Computed values

[DFT (r2SCAN)] Fe3Pt2 [P4/mmm]: distance between nearest iron atoms = 2.49 Å, minimum iron–platinum bond distance d_min = 2.63 Å
[r2SCAN+rVV10] BiIn3Te4 [Immm]: minimum indium–tellurium bond distance d_min = 3.12 Å, minimum bismuth–tellurium bond distance d_min = 3.13 Å
[DFT (r2SCAN)] CaAu12In6 [R-3]: minimum gold–indium bond distance d_min = 2.74 Å, minimum calcium–gold bond distance d_min = 2.99 Å
[r2SCAN+rVV10] C6H6O7 [P212121]: minimum hydrogen–oxygen bond distance d_min = 0.99 Å, minimum carbon–hydrogen bond distance d_min = 1.09 Å, minimum carbon–oxygen bond distance d_min = 1.21 Å
[DFT (r2SCAN)] FeCo2 [P2/m]: distance between nearest cobalt atoms = 2.43 Å, minimum iron–cobalt bond distance d_min = 2.43 Å
[DFT (r2SCAN)] LaYInGa [P4mm]: minimum yttrium–gallium bond distance d_min = 3.10 Å, minimum yttrium–indium bond distance d_min = 3.23 Å, minimum lanthanum–gallium bond distance d_min = 3.30 Å
[r2SCAN+rVV10] La2Y4Sb3N2 [I4/mmm]: minimum yttrium–nitrogen bond distance d_min = 2.37 Å, minimum lanthanum–nitrogen bond distance d_min = 2.43 Å, minimum yttrium–antimony bond distance d_min = 3.13 Å
[DFT (r2SCAN)] Cs5InPb8 [R-3m]: distance between nearest lead atoms = 3.03 Å, minimum indium–lead bond distance d_min = 3.15 Å, minimum cesium–lead bond distance d_min = 3.83 Å
[DFT (r2SCAN)] CaLaMg17 [R3m]: distance between nearest magnesium atoms = 2.97 Å, minimum lanthanum–magnesium bond distance d_min = 3.59 Å, minimum calcium–magnesium bond distance d_min = 3.62 Å
[r2SCAN+rVV10] AuGaTe [P21/c]: minimum gold–gallium bond distance d_min = 2.47 Å, minimum gallium–tellurium bond distance d_min = 2.70 Å
[DFT (r2SCAN)] CrFe2C [Pnma]: minimum iron–carbon bond distance d_min = 1.99 Å, minimum chromium–carbon bond distance d_min = 2.03 Å
[r2SCAN+U] Li4CrVO6 [C2]: minimum vanadium–oxygen bond distance d_min = 1.87 Å, minimum chromium–oxygen bond distance d_min = 1.97 Å, minimum lithium–oxygen bond distance d_min = 2.01 Å
[r2SCAN+U+rVV10] CoCl3F4 [P-1]: minimum cobalt–fluorine bond distance d_min = 1.79 Å, distance between nearest chlorine atoms = 1.97 Å
[DFT (r2SCAN)] BaYMg2 [P4/mmm]: minimum yttrium–magnesium bond distance d_min = 3.31 Å, minimum barium–magnesium bond distance d_min = 3.79 Å
[DFT (r2SCAN)] Ni2Al5 [P63/mmc]: minimum nickel–aluminum bond distance d_min = 2.35 Å
[DFT (r2SCAN)] Ca2ZnGa6 [C2/m]: minimum zinc–gallium bond distance d_min = 2.61 Å, distance between nearest gallium atoms = 2.63 Å, minimum calcium–gallium bond distance d_min = 3.09 Å
[DFT (r2SCAN)] ScRh3Al2 [P4/mmm]: minimum rhodium–aluminum bond distance d_min = 2.60 Å, minimum scandium–rhodium bond distance d_min = 2.73 Å
[DFT (r2SCAN)] YCuSe2 [P-421m]: minimum copper–selenium bond distance d_min = 2.57 Å, minimum yttrium–selenium bond distance d_min = 2.77 Å
[DFT (r2SCAN)] Sr6Cu2In [Immm]: distance between nearest copper atoms = 2.42 Å, minimum strontium–copper bond distance d_min = 3.15 Å, minimum strontium–indium bond distance d_min = 3.44 Å
[DFT (r2SCAN)] Sc2CoAl4Ge2 [I4/mmm]: minimum cobalt–aluminum bond distance d_min = 2.38 Å, minimum scandium–germanium bond distance d_min = 2.75 Å
[DFT (r2SCAN)] Hf2Ru3Sn [P4/mmm]: minimum hafnium–ruthenium bond distance d_min = 2.78 Å, minimum ruthenium–tin bond distance d_min = 2.78 Å
[r2SCAN+rVV10] PbSb4S7 [P21/m]: minimum antimony–sulfur bond distance d_min = 2.42 Å, minimum lead–sulfur bond distance d_min = 2.81 Å
[DFT (r2SCAN)] Nb5GaAs2 [I4/mcm]: distance between nearest gallium atoms = 2.57 Å, distance between nearest niobium atoms = 2.57 Å, minimum niobium–arsenic bond distance d_min = 2.68 Å
[DFT (r2SCAN)] Ag2Zn3Al4 [P3m1]: minimum silver–aluminum bond distance d_min = 2.64 Å, minimum zinc–aluminum bond distance d_min = 2.73 Å, minimum silver–zinc bond distance d_min = 2.75 Å